Computed values

## Sr2PtCuAl4 (Amm2)
r2SCAN results
remark: metallic, and in good metals electrons carry most of the heat
bulk over shear modulus: 1.50
longitudinal sound speed: 4.67 km/s
transverse sound speed: 2.77 km/s
mean sound speed: 3.07 km/s
Debye temperature: 326 K
minimum lattice thermal conductivity: 0.72 W/(m K)

## glassy 49.2Al2O3–43.8SiO2–7Y2O3 (mol%)
r2SCAN results
remark: a learned potential made the glass
formation energy: -3.125 eV/atom

## ZrTaZn4 (F-43m)
r2SCAN results
calculated band gap: 0.00 eV

## ZrGeSeS3 (Cmc21), at 600 K
r2SCAN+rVV10 results
lattice thermal conductivity within one 100 nm grain (a): 7.8 W/(m K)
lattice thermal conductivity within one 100 nm grain (b): 0.46 W/(m K)
lattice thermal conductivity within one 100 nm grain (c): 1.9 W/(m K)

## NbTe2 (P6_3/mmc), +2% (0001) biaxial strain, out-of-plane dimension fixed
r2SCAN+D3(BJ) results
mean distance to the nearest neighbour: 2.811 Å
shortest distance from Te to its first shell of neighbours: 2.809 Å
longest distance from Te to its first shell of neighbours: 2.814 Å

## Sr2Cu3Ge5 (Ibam)
r2SCAN results
formation energy: -0.36 eV per atom

## LiLa3HfTiO9(11-4) surface (P-1)
r2SCAN results
surface energy: 1.18 J/m²

## CdPd2PtO6 (Cmmm)
r2SCAN results
volume: 11.6 Å³ per atom

## LaTaON2 (Pmc21), at 600 K
r2SCAN results
isochoric heat capacity: 2.89 MJ/(m³ K)

## Ga8SbAs7 (F-43m), As_Sb + Sb_As antisite pair, charge: 0
r2SCAN results
energy to exchange two nearby atoms: -0.23 eV

## Rh3Se8/Ga2AsP(001) Schottky contact
r2SCAN with HSE06 band edges results
remark: this method failed its lab check
electron barrier: 1.23 eV
hole barrier: 0.58 eV

## MgCdTe2 (P3m1)
r2SCAN results
Frohlich binding (hole): 26 meV
Frohlich binding (electron): 11 meV